When P213 CoSi(100) on P42/mnm TiO2(100) is calculated with r²SCAN+rVV10 with HSE06 band edges (remark: this method failed a lab check: a barrier's change between two metals on one substrate), the electron Schottky barrier is 0.456 eV and the hole Schottky barrier is 2.92 eV.
We ran r²SCAN+rVV10 with HSE06 band edges on P6422 TaSi2(0001) on P3121 GeO2(10-10) (remark: this method failed a lab check: a barrier's change between two metals on one substrate) and found that its electron Schottky barrier is 1.25 eV and its hole Schottky barrier is 4.18 eV.
When ZrH on AlP(001) is calculated with r²SCAN with HSE06 band edges (remark: this method failed its lab check), the electron Schottky barrier is 0.45 eV and the hole Schottky barrier is 1.81 eV.
We ran r²SCAN+rVV10 with HSE06 band edges on C2/m Nb6C5(110) on Ibam Ba2ZnBi2(011) (remark: this method failed a lab check: a barrier's change between two metals on one substrate) and found that its electron Schottky barrier is 0.31 eV and its hole Schottky barrier is -0.27 eV.
When P4/mmm Sr2Nb5O9(001) on Pbcn Rh2S3(100) is calculated with r²SCAN+rVV10 with HSE06 band edges (remark: this method failed a lab check: a barrier's change between two metals on one substrate), the electron Schottky barrier is 0.30 eV and the hole Schottky barrier is 0.85 eV.
We ran r²SCAN with HSE06 band edges on the Nb–InGaP2(110) interface (remark: this method failed a lab check: a barrier's change between two contacts on one III–V crystal; this method failed a lab check: a barrier's change between two nitrides or other such compounds on Si or Ge) and found that its electron Schottky barrier is 0.858 eV and its hole Schottky barrier is 0.876 eV.
Experimentally, Mo on SiO2 (amorphous) has a Schottky barrier for electrons of 3.4 eV (film, 300 K, photoelectric threshold, metal into oxide, internal photoemission). When the SiO2(001) (α-cristobalite type)–Mo(110) interface is calculated with r²SCAN+rVV10 with HSE06 band edges, the electron Schottky barrier is 2.94 eV.
We ran r²SCAN+rVV10 with HSE06 band edges on Pm-3m FeCo(110) on P-3m1 La2O3(01-11) (remark: this method failed a lab check: a barrier's change between two metals on one substrate) and found that its electron Schottky barrier is 2.21 eV and its hole Schottky barrier is 3.07 eV.
When the Ir(110)/YOF(0001) interface, lattice match 2 is calculated with r²SCAN+rVV10 with HSE06 band edges (remark: this method failed a lab check: a barrier's change between two metals on one substrate), the electron Schottky barrier is 3.28 eV and the hole Schottky barrier is 3.38 eV.
When the RuAl(100)/KCl(100) interface is calculated with r²SCAN+rVV10 with HSE06 band edges (remark: this method failed a lab check: a barrier's change between two metals on one substrate), the electron Schottky barrier is 1.74 eV and the hole Schottky barrier is 4.85 eV.
When La2Ni3 on 6H-SiC(000-1) is calculated with r²SCAN with HSE06 band edges (remark: this method failed its lab check), the electron Schottky barrier is 0.96 eV and the hole Schottky barrier is 1.95 eV.
We ran r²SCAN with HSE06 band edges on the Pt2Si–Si(001) interface, with Sb segregated at the interface (remark: this method failed its lab check) and found that its electron Schottky barrier is 0.41 eV and its hole Schottky barrier is 0.71 eV.
When the Fe(100)/hexagonal Si3N4(10-10) interface is calculated with r²SCAN+rVV10 with HSE06 band edges (remark: this method failed a lab check: a barrier's change between two metals on one substrate), the electron Schottky barrier is 3.65 eV and the hole Schottky barrier is 2.14 eV.
We ran r²SCAN with hybrid band edges on a-Zn0.9Mg0.1O/GaN (remark: a learned potential made the glass; this method failed a lab check: barrier for electrons) and found that its conduction band discontinuity ΔE_c (positive if higher in the insulator) is -0.449 eV.
When the NiSb2(010)/WS2(0001) interface is calculated with r²SCAN+rVV10 with HSE06 band edges (remark: this method failed a lab check: a barrier's change between two metals on one substrate), the electron Schottky barrier is 0.66 eV and the hole Schottky barrier is 0.84 eV.
When ML MoSSe (S side down) contacted by In(001) is calculated with r²SCAN+rVV10 with HSE06 band edges (remark: this method failed a lab check: a barrier's change between two contacts, against spectra), the electron Schottky barrier is 0.267 eV and the hole Schottky barrier is 1.68 eV.
When R-3 Mo3Te4(11-20) on P-4m2 AlGaAs2(100) [zincblende (110)] is calculated with r²SCAN+rVV10 with HSE06 band edges (remark: this method failed a lab check: a barrier's change between two metals on one substrate), the electron Schottky barrier is 1.07 eV and the hole Schottky barrier is 0.684 eV.
We ran r²SCAN+rVV10 with HSE06 band edges on the Ti(0001)/BaSb2O6(10-11) interface (remark: this method failed a lab check: a barrier's change between two metals on one substrate) and found that its electron Schottky barrier is 0.741 eV and its hole Schottky barrier is 4.12 eV.
When the In(110)/CaAl4O7(11-1) interface is calculated with r²SCAN+rVV10 with HSE06 band edges (remark: this method failed a lab check: a barrier's change between two metals on one substrate), the electron Schottky barrier is 2.03 eV and the hole Schottky barrier is 3.85 eV.
We ran r²SCAN with HSE06 band edges on the MoB–N-terminated diamond(001) interface (remark: this method failed its lab check) and found that its electron Schottky barrier is 3.04 eV and its hole Schottky barrier is 2.26 eV.
When the WC–c-BN(110) interface is calculated with r²SCAN with HSE06 band edges (remark: this method failed its lab check), the electron Schottky barrier is 3.15 eV and the hole Schottky barrier is 2.63 eV.
When the Al(100)/Mg2GeO4(110) interface is calculated with r²SCAN+rVV10 with HSE06 band edges (remark: this method failed a lab check: a barrier's change between two metals on one substrate), the electron Schottky barrier is 0.536 eV and the hole Schottky barrier is 4.71 eV.
We ran r²SCAN+rVV10 with HSE06 band edges on Pm-3m PdCu3(111) on R3m InSe(0001) (remark: this method failed a lab check: a barrier's change between two metals on one substrate) and found that its electron Schottky barrier is -0.0660 eV and its hole Schottky barrier is 1.19 eV.
When the Y3Si5–Si(001) interface, with Se segregated at the interface is calculated with r²SCAN with HSE06 band edges (remark: this method failed its lab check), the electron Schottky barrier is 0.40 eV and the hole Schottky barrier is 0.72 eV.